Q: What does r²SCAN give for La5ScAg4 (space group P4/mmm)?
A: The occupation n_5d per La atom is 2.3, the occupied La 5d band center relative to the Fermi level is -1.49 eV, the occupation n_4f per La atom is 0.1, the occupied La 4f band center relative to the Fermi level is -1.29 eV, the occupation n_3d per Sc atom is 1.6 and the occupied Sc 3d band center relative to the Fermi level is -0.74 eV.